According to DFT (r2SCAN), orthorhombic La₃AlO₆ (Cmc2₁) (T/K = 600) has a lattice contribution to the thermal conductivity of 1.8 W/m·K, a kL (no isotope scattering) of 1.8 W/m·K, a lattice thermal conductivity at a grain size of 100 nm of 1.5 W/m·K, a phonon thermal diffusivity Dph of 0.72 mm²/s, a volumetric heat capacity at constant volume of 2.50 MJ/(m³ K) and a heat-capacity-weighted anharmonic linewidth (% of frequency) of 5.4.
According to r2SCAN+rVV10, monoclinic Cu₂Al₂Te₃Se (C2) (T/K = 600) has an a-axis phonon thermal conductivity κph of 3.8 W/m·K, a phonon thermal conductivity along b of 3.5 W/m·K and a lattice thermal conductivity along the c axis of 3.7 W/m·K.
At the DFT (r2SCAN) level, monoclinic bismuth phosphate (BiPO₄) (P2₁/m) (T/K = 600) shows a lattice contribution to the thermal conductivity of 1.8 W/m·K, a kL (no isotope scattering) of 1.8 W/m·K, a lattice thermal conductivity at a grain size of 100 nm of 1.6 W/m·K, a phonon thermal diffusivity Dph of 0.66 mm²/s, a volumetric heat capacity at constant volume of 2.68 MJ/(m³ K) and a heat-capacity-weighted anharmonic linewidth (% of frequency) of 7.4.
According to r2SCAN+U, triclinic Sr₂Ni(SeO₃)₃ (P1̄) (T/K = 300) has an a-axis phonon thermal conductivity κph of 1.2 W/m·K, a phonon thermal conductivity along b of 1.1 W/m·K and a lattice thermal conductivity along the c axis of 1.4 W/m·K.
At the DFT (r2SCAN) level, monoclinic Ca₂InOsO₆ (P2₁/c) (T/K = 600) shows a lattice contribution to the thermal conductivity of 2.9 W/m·K, a kL (no isotope scattering) of 2.9 W/m·K, a lattice thermal conductivity at a grain size of 100 nm of 2.5 W/m·K, a phonon thermal diffusivity Dph of 0.92 mm²/s, a volumetric heat capacity at constant volume of 3.17 MJ/(m³ K) and a heat-capacity-weighted anharmonic linewidth (% of frequency) of 5.3.
At the DFT (r2SCAN) level, monoclinic LaBiO₄ (C2/c) (T/K = 600) shows an a-axis phonon thermal conductivity κph of 2.8 W/m·K, a phonon thermal conductivity along b of 2.0 W/m·K and a lattice thermal conductivity along the c axis of 2.5 W/m·K.
According to r2SCAN+rVV10, orthorhombic NbIrS₄ (Pmn2₁) (T/K = 600) has a lattice contribution to the thermal conductivity of 7.0 W/m·K, a kL (no isotope scattering) of 7.0 W/m·K, a lattice thermal conductivity at a grain size of 100 nm of 4.9 W/m·K, a phonon thermal diffusivity Dph of 3.4 mm²/s, a volumetric heat capacity at constant volume of 2.07 MJ/(m³ K) and a heat-capacity-weighted anharmonic linewidth (% of frequency) of 2.0.
According to DFT (r2SCAN), monoclinic dibarium trisilicate (Ba₂Si₃O₈) (P2₁) (T/K = 300) has an a-axis phonon thermal conductivity κph of 1.2 W/m·K, a phonon thermal conductivity along b of 2.1 W/m·K and a lattice thermal conductivity along the c axis of 1.4 W/m·K.